Simulation summary

| Formula | Space group | Functional | Remark | Result |
|---|---|---|---|---|
| Ta5Cu | P2/m | HSE06 hybrid DFT | - | unit cell volume (Z = 1) 103.1 Å³ |
| SrScO | P4/nmm | r2SCAN meta-GGA | - | unit cell volume 122.2 Å³; number of atoms in the cell 6; volume per atom 20.37 Å³ |
| Sr2Rh2Fe | Immm | PET-OMat-S (machine-learned potential) | not the ground state | unit cell volume 226.4 Å³; number of formula units Z 2 |
| Si2Se3 | Cmcm | r2SCAN+rVV10 | - | unit cell volume 539.2 Å³; number of formula units Z 4; volume per atom 26.96 Å³ |
| PdAuNiIn | Pmmm | MS-B86bl | - | unit cell volume 61.76 Å³; number of formula units Z 1 |
| Ag3SeF | R3 | r2SCAN meta-GGA | - | unit cell volume (hexagonal axes, Z = 3) 303.3 Å³ |
| TaNbP2 | C2 | PET-OMat-S+D3(BJ) (machine-learned potential) | - | unit cell volume (24 atoms) 373.0 Å³ |
| TaVMoSi6 | P2 | PET-MAD-S 1.6 (machine-learned potential) | - | unit cell volume 119.8 Å³; number of formula units Z 1 |
| Ni6SnGeSe8 | Imm2 | r2SCAN meta-GGA | - | unit cell volume 649.8 Å³; number of formula units Z 2 |
| HgZn3S4 | P-43m | Stillinger-Weber (force field) | - | unit cell volume (8 atoms) 169.3 Å³ |
| C4H12N6NiS2 | P21/c | r2SCAN+rVV10 | - | unit cell volume 457.0 Å³; number of formula units Z 2 |
| Ca3Fe2Si3O12 | Ia-3d | r2SCAN+U+rVV10 | - | unit cell volume 1744 Å³; number of formula units Z 8 |